Computed values

Calculations on the Mn-Ni compound Mn₅Ni (P6̄2m, hexagonal) with r2SCAN yield a unit cell volume of 62.09 Å³ and a number of atoms in the cell of 6. Calculations on Pb₄STe₃ (C2/m, monoclinic) with HSE06 yield a volume of the conventional unit cell (16 atoms) of 518.1 Å³ and a volume per atom of 32.38 Å³. With r2SCAN, we obtain for sodium yttrium carbide (NaY₃C₂) (P6₃/mmc, hexagonal) a volume of the unit cell of 288.8 Å³ and a number of atoms in the cell of 12. Calculations on potassium cadmium yttrium fluoride (KCdYF₆) (P312, trigonal) with PET-MAD-S 1.6 (machine-learned potential) yield a unit cell volume (9 atoms) of 164.9 Å³. With PBEsol, we obtain for zirconium zinc germanide (ZrZn₂Ge) (P4/mmm, tetragonal) a unit cell volume of 64.20 Å³ and a number of formula units Z of 1. Calculations on SbTlF6 (R-3) with r2SCAN (remark: doubtful: two programs disagree under PBEsol) yield a unit-cell volume (hexagonal axes) of 427.5 Å³, a number of formula units Z of 3 and a volume per atom of 17.81 Å³. Calculations on Ho2C2Te (C2/c) with HSE06 yield a unit cell volume of 391.4 Å³ and a number of atoms in the cell of 20. With r2SCAN+D3(BJ), we obtain for As₃PSn₆ (R3̄m, rhombohedral) a cell volume (hexagonal axes) of 886.9 Å³, a number of atoms in the cell of 30 and a volume per atom of 29.56 Å³.